DFT results

At the LDA level, SnSTe (P-3m1, No. 164) shows a density of states N(E) averaged over approximately E_F ± 0.2 eV of 0.377 states/eV per atom.
At the r²SCAN level, SrPd6Al12 (R-3m, No. 166) shows a L* of 82, a CIELAB a* (+ red, − green) of -2, a CIE b* of 0.00 and a chroma (C*_ab) of 2.
According to r2SCAN+rVV10, C9H3N3 (P21) has a DOS effective mass m_d* of the conduction band of 3.1 m_e, a N_c at 300 K of 1.3e+20 cm⁻³, an energy offset of the second conduction band from the first of 0.01 eV, a valence-band hole effective mass of 4.8 m_e, a hole density-of-states effective mass of 6.6 m_e and a N_v at 300 K of 4.3e+20 cm⁻³.
According to r²SCAN, La2IrSn2 (C2/m) has a density of states at the Fermi energy of 0.45 per eV per atom.
According to an optimally tuned hybrid (PBE-based, with a spin-orbit correction), ZnO (Pm-3n, No. 223) has a computed energy difference ΔE_g between the smallest direct and fundamental band gaps using the optimally tuned (OT) hybrid of 0.00 eV.
At the HSE06+SOC level, In0.3125Ga0.6875As/In0.25Al0.1875Ga0.5625As on In0.25Al0.75As(001) shows a CBM of In0.25Al0.1875Ga0.5625As relative to In0.3125Ga0.6875As of 0.264 eV, a VBM of In0.3125Ga0.6875As relative to In0.25Al0.1875Ga0.5625As of 0.108 eV, a computed band gap E_g of In0.3125Ga0.6875As of 0.801 eV and a computed band gap E_g of In0.25Al0.1875Ga0.5625As of 1.17 eV.
According to r²SCAN, Ba9In4H (I4/m, No. 87) has a bulk modulus of 18.4 GPa.
At the r2SCAN+rVV10 level, ordered Rb0.5K0.5PbBi (Imm2, No. 44) shows a bandwidth of hyperbolic dispersion of 0.40 eV and an average interband ε₂ between 800 and 2500 nm of 35.
At the r2SCAN+rVV10 level, a Hf5Te4(110)/CoSn(20-21) stack shows a work of separation W_sep of 1.26 J m-2, a shortest interfacial contact distance of 2.41 Å and a work function of Hf5Te4 minus that of CoSn of -1.14 eV.
At the r2SCAN+rVV10 level, I4/mcm Ta2Ni(110) on P63/mmc Na3P(0001), fit 2 shows a shortest interfacial contact distance of 2.64 Å and an interface dipole barrier of 2.63 eV.
According to r2SCAN+U, Cd6FeO8 (I4/mmm) has an average electron effective mass of 1.50 m_e.
At the HSE06 level, Si replacing Ga (Si_Ga) in Ga4SnSb2Se (I-42m, No. 121) (remark: further charges may be stable) shows a (+1/0) defect level above the top of the valence band of 0.67 eV and a (+1/0) defect level below the bottom of the conduction band of 0.00 eV.
At the r²SCAN level, Ca4IrPd (C2/c, No. 15) shows a ⟨V_Bader⟩(Ca) of 17.8 Å³, a ⟨V_Bader⟩(Ir) of 40.3 Å³ and a ⟨V_Bader⟩(Pd) of 52.2 Å³.
At the r²SCAN level, the Ti5IrGa2(1 0 0) surface (I4/mmm, No. 139) (film 4.5 angstroms in thickness) shows a specific surface energy of 1.8 J m-2.
According to r2SCAN+U, Ca2ZrWO6 (P21/c, No. 14) has a 1D u_rms(Ca) at 0 K of 0.049 Å, a 1D u_rms(Zr) at 0 K of 0.032 Å, a 1D u_rms(W) at 0 K of 0.026 Å and a 1D u_rms(O) at 0 K of 0.057 Å.
At the r²SCAN level, BaMgPtGa2 (Imm2) shows a formation enthalpy of -0.7 eV atom⁻¹.
According to r²SCAN, V2Mn3Al (Cmmm, No. 65) (+1.6% axial strain along [100] at fixed cross-section) (remark: doubtful) has a density of states N(E) averaged over approximately E_F ± 0.2 eV of 0.343 states/eV per atom, a spin polarisation in the vicinity of the Fermi level of 48.51 %, a highest spin moment of any atom of 3.197 Bohr magnetons, a strain energy per atom of 2.503 meV per atom and a uniaxial normal stress (compression negative) of 3.648 GPa.
At the r2SCAN+SOC level, AgP2 (P21/c) (remark: The undoped crystal's own electrons and holes change the coefficient by 10 μV/K or more up to 10¹⁸ per cm³ at 900 K, and the second set's often at heavier doping and lower temperature too. Those values hang on the gap, and on giving electrons and holes the same relaxation time. r2SCAN usually makes a gap too narrow. HSE06 gives these bands a gap of 1.23 eV) shows an undoped electrical conductivity over relaxation time along the best-conducting direction at 600 K of 0.0023 ×10¹⁸ per Ω m s, an undoped electrical conductivity over relaxation time along the best-conducting direction at 900 K of 0.063 ×10¹⁸ per Ω m s, a second-largest principal value of intrinsic σ/τ at 600 K of 0.0022 ×10¹⁸ per Ω m s, a second-largest principal value of intrinsic σ/τ at 900 K of 0.062 ×10¹⁸ per Ω m s, a smallest eigenvalue of the σ/τ tensor at zero doping and 600 K of 0.0011 ×10¹⁸ per Ω m s and a smallest eigenvalue of the σ/τ tensor at zero doping and 900 K of 0.032 ×10¹⁸ per Ω m s.
At the PBEsol level, LiSc2AuO2Te2 (P-4m2, No. 115) (remark: without LO-TO splitting) shows a top zone-centre optical mode of 494 cm^-1.
According to r2SCAN shifted to the HSE06 gap, Ho3YN4 (Pm-3m) (remark: 4f levels left out) has a n_∞ of 3.01, an electronic dielectric constant of 9.04, a n at 589 nm of 2.96, a photon energy hν at the 1 per micron onset of direct absorption of 1.31 eV, a computed absorption onset relative to the band gap of 0.36 eV and a photon energy hν at the 10 per micron onset of direct absorption of 1.46 eV.
According to r2SCAN+rVV10, Hf2SeS (P-3m1) has a mean atomic volume of 18 Å³/atom.
According to r²SCAN, Ca2MgPt4Sb3 (P-4m2, No. 115) has a formation enthalpy of -0.9 eV atom⁻¹.
According to r2SCAN+U, Cu5V2O10 (P-1) has a formation enthalpy of -1.4 eV atom⁻¹.
According to r²SCAN, Ga2SiSe (I-42d) has an energy above the hull (EAH) of 37 meV per atom, a cohesion energy of 3.53 eV atom⁻¹ and a mass per unit volume of 4.42 g/cm^3.